optPBE-vdW gives the Va_Pt^{0} defect (site 2 of 4) in Pt2GeSi [Pmc21] (vs. pure elements, 32 atoms/cell) (remark: doubtful: it includes the strain energy of another functional's geometry) a formation energy E_f of 0.80 eV.

HSE gives the Va_In^{0} defect (site 2 of 2) in La9In3C2 [P-3m1] (vs. pure elements, 28 atoms/cell) (remark: doubtful: it includes the strain energy of another functional's geometry) a formation energy E_f of 2.95 eV.

WC gives the Cu_Ag^{0} defect (next to 8 Ag and 4 In) in Ag4CuIn [Cm] (vs. pure elements, 36 atoms/cell) (remark: doubtful: it includes the strain energy of another functional's geometry) a formation energy E_f of 0.38 eV.

r²SCAN gives the Mn_Nb^{0} defect (next to 12 Mn, 3 Nb and 1 W) in Nb3WMn8 [P3m1] (vs. pure elements, 36 atoms/cell) (remark: doubtful) a formation energy E_f of -2.77 eV.

r²SCAN gives the Va_Ni^{0} defect in HfNi2Si2 [I4/mmm] (Ni-rich chemical potentials) a formation energy E_f of 1.28 eV.

r²SCAN+D3(BJ) predicts that the Va_Zn^{0} defect in MgCdZnO3 [P63mc] (vs. pure elements, 48 atoms/cell) has a formation energy E_f of 6.49 eV.

MS1 predicts that the Va_Ge^{0} defect in cristobalite-type germanium oxide [P41212] (in the oxygen-rich limit, using a cell of 24 atoms) has a formation energy E_f of 6.32 eV.

HSE predicts that the Va_C^{0} defect (site 1 of 2) in TiTaC [R3m] (vs. pure elements, 24 atoms/cell) (remark: doubtful: it includes the strain energy of another functional's geometry) has a formation energy E_f of 2.80 eV.

r²SCAN gives the Mo_Ta^{0} defect in Ta2MoN3 [P-6m2] (vs. pure elements, 24 atoms/cell) a formation energy E_f of 1.58 eV.

r²SCAN+SOC predicts that the Va_C^{0} defect (site 4 of 4) in GeSi3C3Sn [C2] (vs. pure elements, 32 atoms/cell) has a formation energy E_f of 2.55 eV.

r²SCAN+SOC predicts that a neutral Se vacancy (site 3 of 7) in TaW3SSe7 [Cm] (24-atom cell, from the pure elements) (remark: doubtful: it includes the strain energy of another functional's geometry) has a formation energy E_f of 2.39 eV.

r²SCAN+SOC predicts that the Va_Sb^{0} defect in Zr2Sb [I4/mmm] (in the zirconium-rich limit, using a cell of 30 atoms) (remark: doubtful: it includes the strain energy of another functional's geometry) has a formation energy E_f of 2.44 eV.

r²SCAN-L gives the B_Ni^{0} defect in Mg2Ni3B [R-3m] (vs. pure elements, 24 atoms/cell) (remark: doubtful: it includes the strain energy of another functional's geometry) a formation energy E_f of 0.96 eV.

r²SCAN+rVV10 predicts that the Va_Cd^{0} defect in Mg2HgCdTe4 [I-42m] (Cd-rich chemical potentials) has a formation energy E_f of 2.78 eV.